Simulation summary

At the r2SCAN+rVV10 and r2SCAN level, CdSbP [C2] (remark: signs depend on the cell's orientation) shows a piezoelectric matrix element d$_{16}$ (strain-charge form) of -1.4 pC/N, a piezoelectric matrix element d$_{21}$ (strain-charge form) of -2.7 pC/N, a piezoelectric matrix element d$_{22}$ (strain-charge form) of 2.1 pC/N, a piezoelectric matrix element d$_{23}$ (strain-charge form) of -4.7 pC/N and a piezoelectric matrix element d$_{25}$ (strain-charge form) of 6.1 pC/N. According to r2SCAN+U+rVV10 and HSE06, FeCO$_5$ [P1] (remark: signs depend on the cell's orientation) has a piezoelectric matrix element d$_{11}$ (strain-charge form) of 6.7 pC/N, a piezoelectric matrix element d$_{12}$ (strain-charge form) of -2.9 pC/N, a piezoelectric matrix element d$_{13}$ (strain-charge form) of -3.3 pC/N, a piezoelectric matrix element d$_{14}$ (strain-charge form) of -28.9 pC/N, a piezoelectric matrix element d$_{15}$ (strain-charge form) of -1.2 pC/N and a piezoelectric matrix element d$_{16}$ (strain-charge form) of 25.2 pC/N. At the r2SCAN level, Al$_2$Mg$_2$BaN$_4$ [Cm] (remark: signs depend on the cell's orientation) shows a piezoelectric matrix element d$_{11}$ (strain-charge form) of -0.5 pC/N, a piezoelectric matrix element d$_{12}$ (strain-charge form) of -0.2 pC/N, a piezoelectric matrix element d$_{13}$ (strain-charge form) of 0.1 pC/N, a piezoelectric matrix element d$_{15}$ (strain-charge form) of -0.6 pC/N, a piezoelectric matrix element d$_{24}$ (strain-charge form) of 0.3 pC/N and a piezoelectric matrix element d$_{26}$ (strain-charge form) of -1.9 pC/N. According to r2SCAN+U, NiP$_2$O$_7$ [P2$_1$] (remark: signs depend on the cell's orientation) has a piezoelectric matrix element d$_{34}$ (strain-charge form) of 5.3 pC/N and a piezoelectric matrix element d$_{36}$ (strain-charge form) of 2.6 pC/N. According to r2SCAN, lead perrhenate [P31m] (remark: signs depend on the cell's orientation) has a piezoelectric matrix element d$_{11}$ (strain-charge form) of 14.0 pC/N, a piezoelectric matrix element d$_{15}$ (strain-charge form) of -29.0 pC/N, a piezoelectric matrix element d$_{31}$ (strain-charge form) of 1.1 pC/N and a piezoelectric matrix element d$_{33}$ (strain-charge form) of -41.0 pC/N. At the r2SCAN level, SrB$_2$Se$_4$ [Cc] (remark: signs depend on the cell's orientation) shows a piezoelectric matrix element d$_{31}$ (strain-charge form) of 6.6 pC/N, a piezoelectric matrix element d$_{32}$ (strain-charge form) of -10.2 pC/N, a piezoelectric matrix element d$_{33}$ (strain-charge form) of 10.3 pC/N and a piezoelectric matrix element d$_{35}$ (strain-charge form) of 4.8 pC/N. At the r2SCAN+rVV10 and r2SCAN level, Sn$_2$SeS [Pmn2$_1$] (remark: signs depend on the cell's orientation) shows a piezoelectric matrix element d$_{15}$ (strain-charge form) of -8.2 pC/N, a piezoelectric matrix element d$_{24}$ (strain-charge form) of -1.0 pC/N, a piezoelectric matrix element d$_{31}$ (strain-charge form) of 2.9 pC/N, a piezoelectric matrix element d$_{32}$ (strain-charge form) of 8.0 pC/N and a piezoelectric matrix element d$_{33}$ (strain-charge form) of -14.4 pC/N. At the r2SCAN and PBEsol+U level, Sc$_2$MnSe$_2$S$_2$ [Cm] (remark: signs depend on the cell's orientation) shows a piezoelectric matrix element d$_{31}$ (strain-charge form) of 0.9 pC/N, a piezoelectric matrix element d$_{32}$ (strain-charge form) of 1.2 pC/N, a piezoelectric matrix element d$_{33}$ (strain-charge form) of -1.3 pC/N and a piezoelectric matrix element d$_{35}$ (strain-charge form) of -2.6 pC/N. At the r2SCAN and HSE06 level, BiSr$_4$O$_7$ [P2$_1$] (remark: signs depend on the cell's orientation) shows a piezoelectric matrix element d$_{34}$ (strain-charge form) of -0.6 pC/N and a piezoelectric matrix element d$_{36}$ (strain-charge form) of -1.9 pC/N. According to r2SCAN, Zn3B7O13Cl [R3c] (remark: signs depend on the cell's orientation) has a piezoelectric matrix element d$_{15}$ (strain-charge form) of -2.4 pC/N, a piezoelectric matrix element d$_{22}$ (strain-charge form) of 1.8 pC/N, a piezoelectric matrix element d$_{31}$ (strain-charge form) of -0.3 pC/N and a piezoelectric matrix element d$_{33}$ (strain-charge form) of 1.9 pC/N. At the r2SCAN+rVV10 and PBEsol+U level, MnZn$_4$Te$_5$ [Cm] (remark: signs depend on the cell's orientation) shows a piezoelectric matrix element d$_{11}$ (strain-charge form) of -0.7 pC/N, a piezoelectric matrix element d$_{12}$ (strain-charge form) of 0.5 pC/N, a piezoelectric matrix element d$_{13}$ (strain-charge form) of 0.3 pC/N, a piezoelectric matrix element d$_{15}$ (strain-charge form) of -0.6 pC/N, a piezoelectric matrix element d$_{24}$ (strain-charge form) of 1.1 pC/N and a piezoelectric matrix element d$_{26}$ (strain-charge form) of 0.5 pC/N. At the r2SCAN level, SiBPN$_4$ [R3] (remark: signs depend on the cell's orientation) shows a piezoelectric matrix element d$_{11}$ (strain-charge form) of -0.4 pC/N, a piezoelectric matrix element d$_{14}$ (strain-charge form) of -2.5 pC/N, a piezoelectric matrix element d$_{15}$ (strain-charge form) of 2.1 pC/N, a piezoelectric matrix element d$_{22}$ (strain-charge form) of 0.1 pC/N, a piezoelectric matrix element d$_{31}$ (strain-charge form) of 0.3 pC/N and a piezoelectric matrix element d$_{33}$ (strain-charge form) of -0.3 pC/N.